FrK2TaPo4 (I-42m, #121) / r2SCAN+rVV10 / volume of the conventional unit cell: 702.2 Å³ / number of formula units Z: 2
PtAg5 (Cmmm) / PBEsol / volume of the conventional unit cell: 195.4 Å³ / number of formula units Z: 2
BeCd3Te4 (P-43m, #215) / LDA / volume of the conventional unit cell (Z = 1): 236.7 Å³
PbZrO3 (I4/m, #87) / PBEsol / volume of the conventional unit cell: 678.4 Å³ / number of atoms in the cell: 40
ScGaN2 (P3m1) / r2SCAN / volume of the conventional unit cell (4 atoms): 51.87 Å³ / volume per atom: 12.97 Å³
cubic CrN / PBE0 / volume of the conventional unit cell (Z = 4): 71.04 Å³
LiFe2P2 (I4/mmm) / PBEsol / volume of the conventional unit cell: 123.4 Å³ / number of formula units Z: 2
MgNbPt2 (Cmmm, #65) / r2SCAN+SOC / volume of the conventional unit cell (Z = 2): 126.4 Å³